We ran HSE06 on Rb2NaNiF6 in Fm-3m and found that its magnetic moment per formula unit is 1.0 μB.
We ran HSE06+D3 on PtS2 in P-3m1 and found that its magnetic moment per formula unit is 0.00 μB.
We ran r2SCAN+U on Y7GeW8O32 in P1 (remark: the magnetic order is undecided) and found that its magnetic moment per formula unit is 1.00 μB.
We ran r²SCAN on Pd2Pt8As3Se5 in P1 and found that its magnetic moment per formula unit is 0.00 μB.
We ran GGA-PBEsol on Lu3ZnC in Pm-3m and found that its magnetic moment per formula unit is 0.93 μB.
We ran r²SCAN on β-ZrF4 and found that its magnetic moment per formula unit is 0.00 μB.
We ran GGA-PBE on LiIrB in Fddd and found that its magnetic moment per formula unit is 0.00 μB.
We ran GGA-PBEsol on GdCoPb5 in P4/mmm (remark: another spin order may be lower) and found that its magnetic moment per formula unit is 7.67 μB.
When CuRu2O6 in Immm is calculated with r2SCAN+U, the magnetic moment per formula unit is 0.00 μB.
When Cr2Pd3Pt3 in Pmmm is calculated with r²SCAN, the magnetic moment per formula unit is 0.00 μB.
We ran LDA on MoCu3Co2 in P-6m2 (remark: another spin order may be lower) and found that its magnetic moment per formula unit is 3.10 μB.
When Mg14FeGa in Amm2 is calculated with r²SCAN, the magnetic moment per formula unit is 0.00 μB.
We ran r²SCAN on FeIr5 in Cm and found that its magnetic moment per formula unit is 0.00 μB.
When KSnS2 in R-3m is calculated with r²SCAN, the magnetic moment per formula unit is 0.00 μB.
When Mn2Mo3O8 in P63mc is calculated with rVV10, the magnetic moment per formula unit is 0.00 μB.
When Cu2HfO3 in P63/mcm is calculated with r2SCAN+U, the magnetic moment per formula unit is 0.00 μB.
When TiFe5 in F-43m is calculated with GGA-PBE, the magnetic moment per formula unit is 10.01 μB.
We ran r²SCAN on Mn3MoN4 in P3m1 and found that its magnetic moment per formula unit is 0.00 μB.
When CuV5O12 in C2 is calculated with HSE06 (remark: the magnetic order is undecided), the magnetic moment per formula unit is 0.00 μB.
We ran r²SCAN on LaGa2 in I41/amd and found that its magnetic moment per formula unit is 0.00 μB.
When Li2BeH4 in Pna21 is calculated with GGA-PBEsol, the magnetic moment per formula unit is 0.00 μB.
When Cu2CoO4 in P-1 is calculated with r²SCAN, the magnetic moment per formula unit is 0.00 μB.
When B2 RhFe in Pm-3m is calculated with GGA-PBE, the magnetic moment per formula unit is 4.19 μB.
We ran GGA-PBE on Sc4B5C3 in Pmm2 and found that its magnetic moment per formula unit is 0.00 μB.
We ran BEEF-vdW on rutile FeF2 in P42/mnm (remark: in its own antiferromagnetic order) and found that its magnetic moment per formula unit is 0.00 μB.
We ran r²SCAN on Y3AsSe2 in Immm and found that its magnetic moment per formula unit is 0.00 μB.
We ran HSEsol on Rh2GeSiTe2 in P21 and found that its magnetic moment per formula unit is 0.00 μB.
We ran PBE+rVV10L on Fe2CoPt in Pmm2 (remark: another spin order may be lower) and found that its magnetic moment per formula unit is 7.79 μB.
When Ta3Nb in P4/mmm is calculated with r2SCAN+rVV10, the magnetic moment per formula unit is 0.00 μB.
When GdZn2Si2 in I4/mmm is calculated with r²SCAN (remark: another spin order may be lower), the magnetic moment per formula unit is 7.04 μB.
When RbNaCu2Te2 in P-3m1 is calculated with r²SCAN, the magnetic moment per formula unit is 0.00 μB.
When Pr2Ti2O7 in Fd-3m is calculated with r²SCAN (remark: 4f moments left out), the magnetic moment per formula unit is 0.00 μB.